Calculations on Mg8Cd16Zn7CoSe32 in I-4 with r2SCAN+rVV10 yield a unit-cell volume of 3346 Å³ and a number of atoms in the cell of 128.
With GFN1-xTB (tight binding), we obtain for B<sub>2</sub>NAs in Pm a cell volume V of 118.7 Å³ and a number of formula units Z of 3.
Calculations on Cu<sub>3</sub>Sn in P6<sub>3</sub>/mmc with r2SCAN+D3(BJ) yield a cell volume V (8 atoms) of 109.7 Å³.
With DFT-PBE, we obtain for ThCr2Si2-type BaCo<sub>2</sub>As<sub>2</sub> a unit-cell volume (10 atoms) of 198.6 Å³.